Calculated properties

- SrIr2Si2 in Fddd: DFT (r2SCAN) volume of the unit cell 771.2 Å³, number of formula units Z 8, volume per atom 19.28 Å³
- Sr2CuO2(CO3) in I4/m: DFT (r2SCAN) volume of the unit cell (Z = 8) 913.0 Å³, volume per atom 12.68 Å³
- Zr2Sn in I4/mcm: optB86b-vdW volume of the unit cell (Z = 4) 271.6 Å³
- rutile-type SiO2: DFT-PBE volume of the unit cell (6 atoms) 48.27 Å³, volume per atom 8.046 Å³
- MoAg in P-6m2: MACE-MPA-0 (machine-learned potential) volume of the unit cell (Z = 1) 32.97 Å³
- ScCuAl in Amm2: DFT (r2SCAN) volume of the unit cell 388.6 Å³, number of atoms in the cell 24
- IrI2Br2 in Immm: r2SCAN+rVV10 volume of the unit cell 327.0 Å³, number of atoms in the cell 10
- LiBe2Ge2 in P4/nmm: WC volume of the unit cell (Z = 2) 144.3 Å³